First-principles data

crystal	space group	theory	remark	result
Cs2GeCl4Br2	I4/mmm	DFT (LDA)	-	conventional cell volume (Z = 2) 509.1 Å³
GeSb2Te4	I-4m2	r2SCAN+rVV10	-	conventional cell volume (14 atoms) 437.1 Å³; volume per atom 31.22 Å³
NbAuN2	R-3m, #166	DFT (r2SCAN)	-	conventional cell volume (hexagonal axes) 160.4 Å³; number of atoms in the cell 12
Zn7SeTe6	R3m, #160	Stillinger-Weber (force field)	-	conventional cell volume (hexagonal axes) 1156 Å³; number of atoms in the cell 42
Mo2NbTi2	R-3m, #166	DFT (r2SCAN)	-	conventional cell volume (hexagonal axes, Z = 3) 246.8 Å³; volume per atom 16.45 Å³
MgSi7C7	P3m1, #156	DFT (r2SCAN)	-	conventional cell volume 159.8 Å³; number of formula units Z 1
BaNdPt4	F-43m	DFT (r2SCAN)	-	conventional cell volume 485.9 Å³; number of atoms in the cell 24
Fe2O3	R-3c, #167	DFT-PBEsol	-	conventional cell volume (hexagonal axes) 254.0 Å³; number of atoms in the cell 30
LaBa3LiTeO8	Cmcm, #63	r2SCAN+rVV10	-	conventional cell volume (Z = 4) 859.0 Å³
SnLa4S3	I4/mmm, #139	PET-OMat-S (machine-learned potential)	-	conventional cell volume 450.4 Å³; number of atoms in the cell 16; volume per atom 28.15 Å³
CsScS2	R3m	DFT-PBEsol	-	conventional cell volume (hexagonal axes) 299.1 Å³; number of formula units Z 3
ZrNa2TeO6	P2_1/c, #14	r2SCAN+rVV10	-	conventional cell volume (Z = 2) 235.6 Å³
RuPSe	P2_1/c, #14	r2SCAN+rVV10	-	conventional cell volume (12 atoms) 195.4 Å³
Ni2IrPtSi2	P3m1, #156	PET-OMat-S (machine-learned potential)	-	conventional cell volume 80.54 Å³; number of formula units Z 1; volume per atom 13.42 Å³
Y4Rh3Cu	P4/mmm	DFT (r2SCAN)	-	conventional cell volume (8 atoms) 161.2 Å³
wurtzite MgSe	P63mc	DFT-PBEsol	-	conventional cell volume (Z = 2) 104.6 Å³; volume per atom 26.16 Å³
AlW5	C2/m, #12	DFT-PBEsol	-	conventional cell volume (12 atoms) 186.1 Å³
Na2H4InO4Cl	P4/nmm, #129	hybrid DFT (HSE06)	-	conventional cell volume (24 atoms) 322.9 Å³
CdAl13Co2	Amm2, #38	DFT-PBE	-	conventional cell volume (32 atoms) 513.9 Å³
KRbIn2As2O	Cm	SevenNet-l3i5+D3(BJ) (machine-learned potential)	-	conventional cell volume 369.4 Å³; number of formula units Z 2; volume per atom 26.38 Å³
Y7Al16SbN24	Pm	r2SCANh	-	conventional cell volume 595.7 Å³; number of atoms in the cell 48; volume per atom 12.41 Å³
BiSb3Se3Te3	Pm, #6	PET-MAD-S 1.6+D3(BJ) (machine-learned potential)	-	conventional cell volume (Z = 1) 305.4 Å³
InTlS2-III	P6_3/mmc, #194	r2SCAN+rVV10	-	conventional cell volume 189.6 Å³; number of formula units Z 2
wurtzite BeSe	-	r2SCAN+rVV10	-	conventional cell volume 68.32 Å³; number of formula units Z 2
CuNiYMg	F-43m, #216	DFT (r2SCAN)	-	conventional cell volume (Z = 4) 278.1 Å³; volume per atom 17.38 Å³
V2CuO6	Pbam, #55	r2SCAN+U+rVV10	-	conventional cell volume (Z = 4) 448.6 Å³; volume per atom 12.46 Å³
HgSeSO7	P21	DFT (r2SCAN)	-	conventional cell volume 324.4 Å³; number of atoms in the cell 20
HBr	I4mm, #107	DFT (LDA)	-	conventional cell volume 78.07 Å³; number of atoms in the cell 4; volume per atom 19.52 Å³
Bi6MgK2	P-3m1, #164	DFT (r2SCAN)	-	conventional cell volume 304.5 Å³; number of atoms in the cell 9
ordered Sr0.75Ca0.25O	P-43m, #215	DFT (r2SCAN)	-	conventional cell volume 165.4 Å³; number of atoms in the cell 8
ordered Ge0.5Si0.5O2	F-43m, #216	MS2	-	conventional cell volume (24 atoms) 460.5 Å³; volume per atom 19.19 Å³
perovskite TiFeO3	-	PET-OMat-S (machine-learned potential)	not the ground state	conventional cell volume (20 atoms) 208.2 Å³